Crystal	Space group	Method	Result
orthorhombic Mn1 Si2 Ti2	#71	r²SCAN	asymptotic Curie temperature -685 K; energy width of the spin-wave spectrum 223 meV; max. magnon speed 78 km/s
V3OF11	P-1	r2SCAN+U+rVV10	asymptotic Curie temperature -16 K